DFT results

1. rhombohedral silver(I) nitrate (space group R$\bar{3}$c): r²SCAN unit cell volume (hexagonal axes, 30 atoms) 392.5 Å³
2. K2Cd2OSe2 (space group C2/m): r2SCAN+rVV10 unit cell volume 345.1 Å³, number of atoms in the cell 14
3. tetragonal Ra$_2$CeO$_4$ (space group I4/mmm): r²SCAN unit cell volume (14 atoms) 279.0 Å³
4. monoclinic LiEu$_2$IrO$_6$ (space group P2$_1$/c): r²SCAN unit cell volume 235.4 Å³, number of formula units Z 2, volume per atom 11.77 Å³